Simulation summary

formula & symmetry & method & result \\
\hline
Li₂HgMnBr₆ & R3, rhombohedral & r²SCAN+U+rVV10 & basal-plane hole effective mass 2.7 m₀; hole effective mass along [001] 1.9 m₀ \\
AgPd₃S₄ & P4₂/m, tetragonal & r2SCAN meta-GGA & modulus of rigidity 26.1 GPa; tensile modulus 72.1 GPa; Poisson's coefficient ν 0.38; D_calc 6.30 g/cc; incompressibility K 99.9 GPa; universal anisotropy index (5G_V/GR + KV/KR − 6) 1.3 \\
beta-Ti₃Au & - & r2SCAN meta-GGA & ΔEf -0.4 eV/atom \\
Sr2NiP2 & C2/m & r2SCAN meta-GGA & stiffness coefficient c11 116 GPa; stiffness coefficient c12 29.9 GPa; stiffness coefficient c13 46.8 GPa; stiffness coefficient c22 141 GPa; stiffness coefficient c23 32.4 GPa; stiffness coefficient c33 111 GPa \\
ZrFeCoGa & F4̄3m, cubic & r2SCAN meta-GGA & E above hull 220 meV/atom; E_coh 4.73 eV/atom; D_calc 8.08 g/cc \\
Sc₇Ga₃N₂ & Cmmm, orthorhombic & r2SCAN meta-GGA & ⟨ε2^inter⟩ (800–2500 nm) 17 \\
α-copper(II) orthovanadate & - & r2SCAN meta-GGA & net magnetization 0.0 μB per atom \\
Mg₂Ni₃O₈ & C2/m, monoclinic & PBEsol+DMFT & largest local d moment surviving at long times in the paramagnet 0.031 μB; maximum instantaneous local moment of a d shell 1.176 μB \\